Within r²SCAN, YFe₁₁Si [#12] is found to have an E_hull of 63 meV per atom, a cohesive energy per atom of 4.70 eV/atom, a density of states at the Fermi level of 0.66 per eV per atom, a bare Sommerfeld coefficient of 20.2 mJ/(mol K²) and a mass density of 7.13 g cm⁻³.
Within r²SCAN, SrScAu4Zn2 [R-3m] is found to have an E_hull of 102 meV per atom, a cohesive energy per atom of 3.38 eV/atom, a density of states at the Fermi level of 0.44 per eV per atom, a bare Sommerfeld coefficient of 8.32 mJ/(mol K²), a mass density of 10.69 g cm⁻³ and a formation energy per atom including spin-orbit coupling of -0.591 eV/atom.
Sr₃LaTe₄ [#65] was studied in r²SCAN+rVV10, where its E_hull equals 33 meV per atom, its cohesive energy per atom equals 4.47 eV/atom, its density of states at the Fermi level equals 0.31 per eV per atom, its bare Sommerfeld coefficient equals 5.84 mJ/(mol K²), its mass density equals 5.28 g cm⁻³ and its formation energy per atom including spin-orbit coupling equals -1.950 eV/atom.
La₇Pd₂Ag₂ [#44] was studied in r²SCAN, where its E_hull equals 41 meV per atom, its cohesive energy per atom equals 4.15 eV/atom, its density of states at the Fermi level equals 0.88 per eV per atom, its bare Sommerfeld coefficient equals 22.9 mJ/(mol K²) and its mass density equals 6.84 g cm⁻³.
Within r²SCAN, CaAuSn [#62] is found to have an E_hull of 0.0 meV per atom, a cohesive energy per atom of 3.72 eV/atom, a density of states at the Fermi level of 0.29 per eV per atom, a bare Sommerfeld coefficient of 2.04 mJ/(mol K²), a mass density of 8.22 g cm⁻³ and a formation energy per atom including spin-orbit coupling of -0.815 eV/atom.
Within PBEsol+DMFT, NiAs-type CoS [P63/mmc] is found to have an electronic heat capacity coefficient of 3.888 mJ/(mol K²).
Within r²SCAN, Ba₂Mg₁₂Zn₅ [#166] is found to have an E_hull of 50 meV per atom, a cohesive energy per atom of 1.77 eV/atom, a density of states at the Fermi level of 0.51 per eV per atom, a bare Sommerfeld coefficient of 22.8 mJ/(mol K²) and a mass density of 3.35 g cm⁻³.
MgAg4In [C2/m] was studied in r²SCAN, where its E_hull equals 7 meV per atom, its cohesive energy per atom equals 2.70 eV/atom, its density of states at the Fermi level equals 0.25 per eV per atom, its bare Sommerfeld coefficient equals 3.60 mJ/(mol K²) and its mass density equals 8.68 g cm⁻³.
VPd₆Bi [#123] was studied in r²SCAN, where its E_hull equals 9 meV per atom, its cohesive energy per atom equals 4.19 eV/atom, its density of states at the Fermi level equals 0.56 per eV per atom, its bare Sommerfeld coefficient equals 10.56 mJ/(mol K²), its mass density equals 11.71 g cm⁻³ and its formation energy per atom including spin-orbit coupling equals -0.226 eV/atom.
Within PBEsol+DMFT, a sheet of CoTe [P4/nmm] (2 layers) is found to have an electronic heat capacity coefficient of 8.320 mJ/(mol K²).
Within r²SCAN+rVV10, Ge₄₃S₄₀Te₁₇ glass (remark: a learned potential made the glass) is found to have a vibrational contribution to the entropy at 300 K of 4.34 k_B per atom and a zero-point vibrational energy of 33.2 meV per atom.
LaPd5 [Cmmm] was studied in r²SCAN, where its E_hull equals 61 meV per atom, its cohesive energy per atom equals 4.61 eV/atom, its density of states at the Fermi level equals 0.38 per eV per atom, its bare Sommerfeld coefficient equals 5.34 mJ/(mol K²) and its mass density equals 10.7 g cm⁻³.